First-principles data

With DFT (r2SCAN), we obtain for Nb2Rh3Pt in Cmmm a ρλ along the worst axis of 14.5 ×10⁻¹⁶ Ω m².
Calculations on La2Ag3Ga4Al in P-4m2 with DFT (r2SCAN) yield a ρλ along the worst axis of 27.6 ×10⁻¹⁶ Ω m².
With DFT (r2SCAN), we obtain for Ba3Cu2 in P-3m1 a ρλ along the worst axis of 23.1 ×10⁻¹⁶ Ω m².
Calculations on Ti5NbCo6 in Immm with DFT (r2SCAN) yield a ρλ along the worst axis of 15.4 ×10⁻¹⁶ Ω m² and a spin polarization of the current of 15 %.
Calculations on Zr3Co2Zn in P4/mmm with DFT (r2SCAN) yield a ρλ along the worst axis of 72.8 ×10⁻¹⁶ Ω m².
With DFT (r2SCAN), we obtain for Mn5Ir in C2/m a ρλ along the worst axis of 24.9 ×10⁻¹⁶ Ω m².
With DFT (r2SCAN), we obtain for Ni5Pd7 in C2/m a ρλ along the worst axis of 12.5 ×10⁻¹⁶ Ω m² and a spin polarization of the current of 48 %.
With DFT (r2SCAN), we obtain for MoRh6Pt2 in C2/m a ρλ along the worst axis of 9.31 ×10⁻¹⁶ Ω m².
With DFT (r2SCAN), we obtain for Zr3Pd2Zn9 in Immm a ρλ along the worst axis of 30.9 ×10⁻¹⁶ Ω m².
Calculations on Ti2Ge in P-62m with DFT (r2SCAN) yield a ρλ along the worst axis of 58.9 ×10⁻¹⁶ Ω m².
Calculations on CaMgPtSn in Amm2 with DFT (r2SCAN) yield a ρλ along the worst axis of 35.6 ×10⁻¹⁶ Ω m².
Calculations on Ti4ZnGaC2 in P-6m2 with DFT (r2SCAN) yield a ρλ along the worst axis of 61.2 ×10⁻¹⁶ Ω m².
With DFT (r2SCAN), we obtain for Mn5Fe5Ga2 in C2/m a ρλ along the worst axis of 22.9 ×10⁻¹⁶ Ω m² and a spin polarization of the current of 67 %.
With DFT (r2SCAN), we obtain for Sc2HfCu4Ge4 in Immm a ρλ along the worst axis of 36.0 ×10⁻¹⁶ Ω m².
Calculations on Zr4Zn in I4/m with DFT (r2SCAN) yield a ρλ along the worst axis of 16.8 ×10⁻¹⁶ Ω m² and a spin polarization of the current of 7 %.
Calculations on Ta4Nb2Ga3C3 in C2/c with DFT (r2SCAN) yield a ρλ along the worst axis of 35.4 ×10⁻¹⁶ Ω m².
Calculations on LaRh2Ga in R-3m with DFT (r2SCAN) yield a ρλ along the worst axis of 18.4 ×10⁻¹⁶ Ω m².
With DFT (r2SCAN), we obtain for Y3Pt2Ge3 in Cmcm a ρλ along the worst axis of 54.2 ×10⁻¹⁶ Ω m².
With DFT (r2SCAN), we obtain for RuRhIn2 in P4/mmm a ρλ along the worst axis of 14.2 ×10⁻¹⁶ Ω m².
Calculations on PdAu3Zn2 in C2/m with DFT (r2SCAN) yield a ρλ along the worst axis of 12.2 ×10⁻¹⁶ Ω m².
Calculations on TlBi2 in P6/mmm with r²SCAN+rVV10 yield a ρλ along the worst axis of 11.9 ×10⁻¹⁶ Ω m².
With DFT (r2SCAN), we obtain for LaIrSn2 in Immm a ρλ along the worst axis of 63.5 ×10⁻¹⁶ Ω m².
With DFT (r2SCAN), we obtain for Ce2GeNbN5 in Cmc21 a ρλ along the worst axis of 146 ×10⁻¹⁶ Ω m².
With DFT (r2SCAN), we obtain for SrY3Mg4 in P4/mmm a ρλ along the worst axis of 21.4 ×10⁻¹⁶ Ω m² and a spin polarization of the current of 13 %.